Simulation summary

- Cr2FeIrN (space group Pmm2): DFT-r2SCAN E above hull 182 meV atom⁻¹, crystal binding energy relative to isolated atoms 4.98 eV/atom, total DOS at the Fermi energy 0.59 per eV per atom, band-structure Sommerfeld coefficient γ_band 6.95 mJ/(mol K²), crystal density 10.36 g/cm3, DFT+SOC formation energy -0.270 eV/atom
- YVB4 (space group P6/mmm): DFT-r2SCAN E above hull 58 meV atom⁻¹, crystal binding energy relative to isolated atoms 6.30 eV/atom, total DOS at the Fermi energy 0.21 per eV per atom, band-structure Sommerfeld coefficient γ_band 3.00 mJ/(mol K²), crystal density 5.25 g/cm3